First-principles data

Formula & Symmetry & Case & experiment & Theory & Result \\
\hline
V$_2$TiTa$_3$C$_6$ & P3m1, trigonal & - & - & r²SCAN & average DOS within approximately ±0.4 eV of the Fermi level 0.389 states/eV per atom \\
Mo$_2$GeSi$_3$ & P4mm, tetragonal & Pb$_{\mathrm{Ge}}$ center, sublattice concentration 1/4 & - & GGA-PBEsol & average DOS within approximately ±0.4 eV of the Fermi level 0.174 states/eV per atom \\
AlAg$_6$Co & P4/mmm, tetragonal & ε$_{biax}$ = +0.75% in the (001) plane & - & GGA-PBEsol & average DOS within approximately ±0.4 eV of the Fermi level 0.600 states/eV per atom; maximum atom-resolved spin moment 1.666 μB; ΔE vs. the undeformed cell 0.598 meV per atom; average of the two in-plane principal stresses (tension taken as positive) 0.810 GPa \\
Sc4AsTeSeS & P2/m & - & - & GGA-PBEsol & average DOS within approximately ±0.4 eV of the Fermi level 0.460 states/eV per atom \\
CoRhRuMo & Pmm2, orthorhombic & - & - & LDA & average DOS within approximately ±0.4 eV of the Fermi level 0.894 states/eV per atom \\
D022 Al$_3$Nb & - & As$_{\mathrm{Nb}}$ center, sublattice concentration 1/9 & - & r2SCAN+SOC & average DOS within approximately ±0.4 eV of the Fermi level 0.202 states/eV per atom \\
MgSr & Pmma, orthorhombic & - & - & GGA-PBEsol & average DOS within approximately ±0.4 eV of the Fermi level 0.883 states/eV per atom; highest phonon frequency at q = 0 for the cell used in the calculation 171.3 cm^-1 \\
L12 FeNi$_3$ & Pm$\bar{3}$m, cubic & - & ordered moment 2.97 μB (Cu3Au type (L1_2), for Fe, 298 K, neutron diffraction and magnetization) & PBEsol+SOC & average DOS within approximately ±0.4 eV of the Fermi level 0.905 states/eV per atom; maximum atom-resolved spin moment 2.858 μB; magnitude of the largest atomic orbital magnetic moment 0.057 μB \\
InAu$_3$Sc$_2$ & P$\bar{3}$m1, trigonal & neutral Au$_{\mathrm{In}}$ center, calculated in a cell of 36 atoms & - & HSE06 & average DOS within approximately ±0.4 eV of the Fermi level 0.405 states/eV per atom \\
NiZnO$_2$ & R3m, rhombohedral & 90° spin spiral & - & WC & average DOS within approximately ±0.4 eV of the Fermi level 0.707 states/eV per atom; maximum atom-resolved spin moment 1.281 μB; total energy relative to the ferromagnetically initialised calculation 99.73 meV per Ni atom \\
NiCo$_2$W & I4/mmm, tetragonal & - & - & rev-vdW-DF2 & average DOS within approximately ±0.4 eV of the Fermi level 1.168 states/eV per atom \\
Pt$_3$NbTaS$_2$Se$_8$ & Cm, monoclinic & - & - & r2SCAN+D3(BJ) & average DOS within approximately ±0.4 eV of the Fermi level 0.310 states/eV per atom; energy relative to the composition-weighted average of Ta$_2$Pt$_3$S$_2$Se$_8$ and Nb$_2$Pt$_3$S$_2$Se$_8$ in their C2/m forms -0.347 meV per atom \\
ZnTi$_4$ & I4/mmm, tetragonal & - & - & optB88-vdW & average DOS within approximately ±0.4 eV of the Fermi level 1.300 states/eV per atom \\
Zn$_3$Ir$_6$MoCr$_2$ & Cmmm, orthorhombic & - & - & GGA-PBEsol & average DOS within approximately ±0.4 eV of the Fermi level 0.633 states/eV per atom; Hill-averaged shear modulus G$_H$ 131.1 GPa; VRH Young's modulus 337.8 GPa; highest phonon frequency at q = 0 for the cell used in the calculation 278.9 cm^-1; energy relative to the composition-weighted average of MoIr$_2$Zn and CrIr$_2$Zn in their P4/mmm forms 6.941 meV per atom; Poisson's ratio (Hill) 0.288 \\
Mo6CoAg & Pm-3 & neutral Co-on-Ag antisite, 32-atom cell & - & HSE06 & average DOS within approximately ±0.4 eV of the Fermi level 0.568 states/eV per atom; spin polarisation near the Fermi level -0.81 %; maximum atom-resolved spin moment 2.302 μB \\
Mo$_3$Ta & P$\bar{1}$, triclinic & Nb$_{\mathrm{Mo}}$ center (site 3 of 4), sublattice concentration 1/24 & - & r²SCAN & average DOS within approximately ±0.4 eV of the Fermi level 0.473 states/eV per atom \\
Al$_9$Pt$_3$Ir$_3$W$_2$Mo$_7$ & P1, triclinic & - & - & GGA-PBEsol & average DOS within approximately ±0.4 eV of the Fermi level 0.769 states/eV per atom; energy relative to the composition-weighted average of Mo$_3$IrPtAl$_3$ and W$_3$IrPtAl$_3$ in their P3 forms 0.081 meV per atom \\
Ca2Pt3CuAs4 & P-4m2 & neutral As vacancy (site 3 of 3), 30-atom cell & - & r2SCAN+SOC & average DOS within approximately ±0.4 eV of the Fermi level 0.412 states/eV per atom \\
IrRuO$_4$ & I4$_1$md, tetragonal & - & - & optB86b-vdW & average DOS within approximately ±0.4 eV of the Fermi level 0.496 states/eV per atom \\
Al$_4$Ti$_5$ & P6$_3$/mcm, hexagonal & keeping the Zr$_5$Al$_4$ lattice & - & r²SCAN & average DOS within approximately ±0.4 eV of the Fermi level 0.934 states/eV per atom; spin polarisation near the Fermi level -2.49 %; maximum atom-resolved spin moment 0.962 μB \\
Ti$_2$Hf$_3$Se$_9$Te & P3m1, trigonal & Nb$_{\mathrm{Hf}}$ center (site 1 of 3), sublattice concentration 1/9 & - & rVV10 & average DOS within approximately ±0.4 eV of the Fermi level 0.348 states/eV per atom \\
AgTa$_3$ & P4/mmm, tetragonal & - & - & rSCAN & average DOS within approximately ±0.4 eV of the Fermi level 0.852 states/eV per atom \\
W$_3$B$_2$ & P4/mbm, tetragonal & C$_{\mathrm{B}}$ center, sublattice concentration 1/12 & - & SG4 & average DOS within approximately ±0.4 eV of the Fermi level 0.436 states/eV per atom \\
TaWV2S8 & Pmm2 & +0.8% biaxial strain in the (010) plane & - & r2SCAN+D3(BJ) & average DOS within approximately ±0.4 eV of the Fermi level 0.277 states/eV per atom; spin polarisation near the Fermi level -29.73 %; maximum atom-resolved spin moment 1.277 μB; ΔE vs. the undeformed cell 1.793 meV per atom; average of the two in-plane principal stresses (tension taken as positive) 1.992 GPa \\